First-principles data

[r²SCAN] cubic intermetallic GdTl3 [Pm-3m], (110) surface plane, outermost layer a half layer of Tl, subsurface GdTl: surface energy = 0.7 J/m²